compound & case & theory & remark & b-axis κ_L at 600 K (r2SCAN+U, phonon BTE, one element's mass altered) [W/m·K] & κ_ph ∥ c (600 K, phonon BTE, r2SCAN+U, mass of one atomic species changed) [W/m·K] \\
\hline
spinel magnesium chromite & temperature: 600, mass of: Mg, mass: 200.0 & Boltzmann equation in r²SCAN+U, with Mg's mass set to 200 & without scattering by spins & 15.46 & 15.46 \\